DFT results

We ran MACE-MPA-0 (machine-learned potential) on PtTe (space group #131) and found that its volume of the conventional unit cell is 108.9 Å³ and its number of formula units Z is 2. When Mn3Ir5 (space group Cmmm) is calculated with r2SCAN, the volume of the conventional unit cell (Z = 2) is 220.3 Å³. When V₂InGe (space group #123) is calculated with r2SCAN, the volume of the conventional unit cell is 64.05 Å³ and the number of formula units Z is 1. We ran r2SCAN on CuMn₂S₄ (space group #227) and found that its volume of the conventional unit cell is 968.8 Å³ and its number of formula units Z is 8. When Na3NbSe4 (space group I-43m) is calculated with PET-OMat-S (machine-learned potential), the volume of the conventional unit cell is 426.7 Å³ and the number of formula units Z is 2. When Al₃P₂As (space group #119) is calculated with MACE-MPA-0 (machine-learned potential), the volume of the conventional unit cell (12 atoms) is 257.9 Å³ and the volume per atom is 21.49 Å³. We ran r2SCAN+rVV10 on WSbO₅ (space group #1) and found that its volume of the conventional unit cell (Z = 4) is 348.0 Å³. When Cd₂HgSeTe₂ (space group #1) is calculated with PET-OMat-S (machine-learned potential), the volume of the conventional unit cell (Z = 1) is 206.0 Å³. We ran PET-OMAD-S (machine-learned potential) on Mg₆Pd₈SbAs (space group #10) and found that its volume of the conventional unit cell is 252.5 Å³ and its number of formula units Z is 1. We ran PBEsol on Na2MnS2 (space group Ibam) (remark: not the ground state) and found that its volume of the conventional unit cell is 427.5 Å³, its number of formula units Z is 4 and its volume per atom is 21.37 Å³. We ran r2SCAN on BaAg₂Te₂ (space group #62) and found that its volume of the conventional unit cell is 607.4 Å³, its number of formula units Z is 4 and its volume per atom is 30.37 Å³. When ordered Ta₃W₀.₅Mo₀.₅ (space group #139) is calculated with EAM (force field), the volume of the conventional unit cell (16 atoms) is 277.5 Å³. When LaVMn₂ (space group #129) is calculated with r2SCAN, the volume of the conventional unit cell (Z = 14) is 1102 Å³ and the volume per atom is 19.68 Å³. We ran r2SCAN on CaCAs₂ (space group #166) and found that its volume of the conventional unit cell (hexagonal axes) is 360.7 Å³ and its number of formula units Z is 3. When MoMn₂Al₅ (space group #139) is calculated with PBEsol, the volume of the conventional unit cell is 220.2 Å³ and the number of atoms in the cell is 16. We ran r2SCAN on Cs₃PbHg₂F₉ (space group #164) and found that its volume of the conventional unit cell is 304.3 Å³ and its number of atoms in the cell is 15. We ran PET-MAD-S 1.6 (machine-learned potential) on ordered Li₂Si₀.₅Ge₀.₅S₃ (space group #8) and found that its volume of the conventional unit cell is 473.8 Å³, its number of atoms in the cell is 24 and its volume per atom is 19.74 Å³. When CuZnV₂O₆ (space group #2) is calculated with r2SCAN+U, the volume of the conventional unit cell is 213.2 Å³ and the number of atoms in the cell is 20. We ran HSE06+D3 on Cs₁₀As₂S₃ (space group #123) and found that its volume of the conventional unit cell (Z = 1) is 602.8 Å³ and its volume per atom is 40.19 Å³. When P (space group #136) is calculated with vdW-DF-C09, the volume of the conventional unit cell is 68.96 Å³ and the number of atoms in the cell is 4. We ran LDA on rock-salt SnSe (space group #225) and found that its volume of the conventional unit cell is 205.3 Å³ and its number of atoms in the cell is 8. When W2NiCu (space group I-4m2) is calculated with r2SCAN, the volume of the conventional unit cell is 108.6 Å³ and the number of formula units Z is 2. When Nb₄GeC₂ (space group #63) is calculated with r2SCAN, the volume of the conventional unit cell (Z = 4) is 389.8 Å³. We ran r2SCAN on Hf₃TiO₂(AsO₄)₄ (space group #8) and found that its volume of the conventional unit cell is 704.6 Å³ and its number of formula units Z is 2.